Calculated properties

formula, space group, functional, result
YSe2H, "P21/m, no. 11", r2SCAN, cell volume (8 atoms) 175.2 Å³
In4P3As, "P-43m, no. 215", LDA, unit-cell volume 202.4 Å³; number of formula units Z 1
Tc2Y, "Pbcm, no. 57", r2SCAN, unit cell volume 441.6 Å³; number of formula units Z 8
ZrGeO4, F222, vdW-DF-C09, conventional cell volume (Z = 4) 306.2 Å³
Ga2InSb3, "C2221, no. 20", PBEsol, cell volume (24 atoms) 579.1 Å³; volume per atom 24.13 Å³
half-Heusler IrZrAs, -, WC, unit cell volume (Z = 4) 227.0 Å³
Al2Ga2Lu, "I4/mmm, no. 139", PBEsol, unit cell volume 181.9 Å³; number of formula units Z 2
Ga2In2FeZnO7N, "Cm, no. 8", r2SCAN+U, unit cell volume 324.2 Å³; number of formula units Z 2
FePd3, "I4/mmm, no. 139", PBE, conventional cell volume 117.4 Å³; number of atoms in the cell 8
KRbO, "F-43m, no. 216", r2SCAN, volume of the unit cell (Z = 4) 282.8 Å³
InLa2SbTe6, "Cm, no. 8", r2SCAN+D3(BJ), cell volume 738.6 Å³; number of atoms in the cell 20
gamma-CuTi, "P4/nmm, no. 129", r2SCAN, volume of the unit cell 56.41 Å³; number of formula units Z 2; volume per atom 14.10 Å³
ZnMo, "I4/mmm, no. 139", PET-OMAD-S (machine-learned potential), unit cell volume 233.2 Å³; number of atoms in the cell 16
InGe2, "I41/amd, no. 141", r2SCAN, unit cell volume 318.2 Å³; number of atoms in the cell 12; volume per atom 26.52 Å³
SnCa2Te3, "P-3m1, no. 164", LDA, unit cell volume (6 atoms) 182.1 Å³
RuTi3Te6, "R-3, no. 148", r2SCAN, "cell volume (hexagonal axes, Z = 3) 733.5 Å³"
Zn3PdLa4, "P4/mmm, no. 123", r2SCAN, unit cell volume 208.2 Å³; number of formula units Z 1
Pb2SrBaS4, "P2/m, no. 10", r2SCAN, conventional cell volume (8 atoms) 228.7 Å³; volume per atom 28.59 Å³
rock-salt VN, Fm-3m, LDA, cell volume (Z = 4) 66.19 Å³; volume per atom 8.273 Å³
Al3Ga2Hf, "P-4m2, no. 115", r2SCAN+D3(BJ)-ATM, volume of the conventional unit cell 105.3 Å³; number of atoms in the cell 6; volume per atom 17.55 Å³
face-centered cubic Ti, -, revPBE, unit cell volume (4 atoms) 70.74 Å³
CuRu3Ta8, "P4/mmm, no. 123", BEEF-vdW, volume of the conventional unit cell 200.7 Å³; number of formula units Z 1
Hf2ZrSr3O9, "P4/mmm, no. 123", PET-MAD-S 1.6 (machine-learned potential), cell volume V (15 atoms) 210.5 Å³
Y2Se2Te, "I-4m2, no. 119", PBEsol, conventional cell volume (10 atoms) 328.2 Å³